HfOS (P213) / the study of doping limits (r2SCAN, against HSE06's band edges) / n-type doping limit (E_CBM − EF) 0.01 eV / p-type doping limit relative to the valence band maximum 0.56 eV
VAu (Pmma) / r2SCAN meta-GGA / lowest optical-branch frequency at the BZ center (negative for an imaginary mode) 76.13 1/cm
monoclinic CuCaBaO3 (C2/m) / r2SCAN meta-GGA / distance to the convex hull 39 meV atom⁻¹ / cohesive energy per atom 5.03 eV/atom / density 5.48 g/cm3
triclinic C8H6BrN3O2 (P-1), -1.2% biaxial strain in the (001) plane / r2SCAN+D3(BJ) / hole effective mass mh* harmonically averaged over directions 2.728 m_e / strain energy 0.327 meV atom⁻¹ / average in-plane normal stress (+ tensile, − compressive) -0.458 GPa